| formula | space group | theory | remark | result |
|---|---|---|---|---|
| Ti3TeO8 | P1 | r²SCAN | - | stiffness matrix element C45 5.7 GPa; stiffness matrix element C46 2.5 GPa; stiffness matrix element C56 6.0 GPa |
| Tl2SiSe3 | P-1 | r²SCAN | - | net magnetization 0.00 μ_B/atom |
| Mo(100)–ML Bi2Se3 interface | - | r2SCAN+rVV10 with HSE06 band edges | the sheet didn't stay whole; this method failed a lab check: a barrier's change between two contacts, against spectra | hole barrier height 1.392 eV |
| AlLiC(102) slab | P4/nmm | r²SCAN | perhaps lowered by a distortion | surface energy σ 1.06 J/m2 |